With r2SCAN+U, we obtain for Pd2CoK2O6 (C2/m, No. 12) a saturation magnetic polarisation Js of 0.23 T.
With r²SCAN, we obtain for Mg4CaSrP2As2 (Cm, No. 8) a calculated energy band gap of 1.76 eV.
Calculations on V5RuGa2 (P-4m2) with r²SCAN yield an average Bader volume of V of 11.4 Å³, an average Bader volume of Ru of 18.7 Å³ and an average Bader volume of Ga of 15.3 Å³.
With r2SCAN+rVV10 shifted to the HSE06 gap, we obtain for AgUI6 (P-31m) a long-wavelength limit of the optical refractive index n∞ of 2.40, a high-frequency dielectric constant of 5.76, a RI at 589 nm of 2.51, a double refraction at long wavelengths of 0.121, a Δn at 589 nm of 0.362 and a direct-transition absorption onset at α = 1 × 10⁴ cm⁻¹ of 1.58 eV.